Simulation summary

r2SCAN0 gives Ca11CrO16Sr4 in I4/mmm a conventional cell volume (Z = 2) of 919.7 Å³ and a volume per atom of 14.37 Å³.